Simulation summary

[optB88-vdW] PtZn2Al (space group P63/mmc): mean density of states in a window of roughly ±0.4 eV centred on EF = 0.224 states/eV per atom
[DFT-PBEsol] IrCr3 (space group No. 223), Pt_Ir defect, 1 out of 8: mean density of states in a window of roughly ±0.4 eV centred on EF = 1.353 states/eV per atom
[SCAN+rVV10] Pt12CuMnTa2 (space group No. 139), biaxially strained by +1% in the (001) plane: mean density of states in a window of roughly ±0.4 eV centred on EF = 0.563 states/eV per atom, spin polarization near the Fermi level = 4.93 %, largest on-site spin moment = 4.181 Bohr magnetons
[rMS-RPBEl] Cr4MoSc (space group No. 216), Co_Cr defect, 25% Co doping: mean density of states in a window of roughly ±0.4 eV centred on EF = 1.160 states/eV per atom
[DFT-PBEsol] Al5Rh (space group No. 140), Ag_Rh defect, 25% Ag doping: mean density of states in a window of roughly ±0.4 eV centred on EF = 0.315 states/eV per atom
[OFR2] GaSc4N3 (space group No. 194), S_N defect (site 1 of 2), 4.17% S doping: mean density of states in a window of roughly ±0.4 eV centred on EF = 0.232 states/eV per atom
[r2SCAN+rVV10] Pd3TeS4Se (space group No. 146): mean density of states in a window of roughly ±0.4 eV centred on EF = 0.364 states/eV per atom
[optB86b-vdW] ZrTa2Si3C6 (space group No. 156): mean density of states in a window of roughly ±0.4 eV centred on EF = 0.318 states/eV per atom
[BEEF-vdW] Al4ZnRh (space group No. 141): mean density of states in a window of roughly ±0.4 eV centred on EF = 0.387 states/eV per atom
[DFT-PBEsol] Al4IrCaSi2 (space group No. 123), Si_Al⁰ defect, supercell size: 32 atoms: mean density of states in a window of roughly ±0.4 eV centred on EF = 0.237 states/eV per atom
[DFT (r2SCAN)] MnRuSn4 (space group I422): mean density of states in a window of roughly ±0.4 eV centred on EF = 0.458 states/eV per atom, spin polarization near the Fermi level = -19.73 %, highest phonon frequency at q = 0 for the cell used in the calculation = 220.2 cm⁻¹, largest on-site spin moment = 3.553 Bohr magnetons, formation energy referenced to the I4/mcm phases of MnSn2 and RuSn2 = -46.20 meV per atom
[DFT (r2SCAN)] MoTiCN (space group No. 174): mean density of states in a window of roughly ±0.4 eV centred on EF = 0.422 states/eV per atom